Computed values

Q: What does HSE06 hybrid DFT give for the (Sn<sub>Zn</sub>–Cu<sub>Zn</sub>) defect complex in ZnO?
A: The binding energy of the complex for Cu<sub>Zn</sub><sup>0</sup> + Sn<sub>Zn</sub><sup>2+</sup> ⇌ (Cu<sub>Zn</sub>-Sn<sub>Zn</sub>)<sup>2+</sup> (> 0 is attractive) is 0.18 eV and the binding energy of the complex for Cu<sub>Zn</sub><sup>0</sup> + Sn<sub>Zn</sub><sup>+</sup> ⇌ (Cu<sub>Zn</sub>-Sn<sub>Zn</sub>)<sup>+</sup> (> 0 is attractive) is 0.71 eV.

Task: estimate the HSE06 hybrid DFT result for TlBaPaS<sub>4</sub> [I4mm].
Answer: calculated minimum vertical gap between the valence and conduction bands 2.56 eV, calculated band gap in the presence of spin-orbit coupling 2.08 eV and calculated minimum vertical band gap in the presence of SOC 2.35 eV

Task: estimate the r2SCAN+rVV10 with HSE06 band edges result for a V<sub>S</sub> center in 1T-HfS<sub>2</sub> [P-3m1] (defect formation energy minimized over growth conditions) (remark: further charges may be stable).
Answer: energy of defect formation with the Fermi level at the gap centre 1.36 eV

Task: estimate the r2SCAN+rVV10 result for a-GaGeSe (atomic ratio Ga:Ge:Se = 19:49:32) (remark: a learned potential made the glass).
Answer: mass density 5.004 g/cc, Young's modulus E 60.059 GPa, average atomic coordination 3.563, avg. bond length 2.475 Å and energy of formation -0.148 eV atom⁻¹